| compound | space group | method | H adsorption energy (HSE06) [eV] |
|---|---|---|---|
| Zr2TaCN2 (0 0 1) surface | I4/mmm | the study of adsorption in HSE06 (starting from r2SCAN's structures) | 0.03 |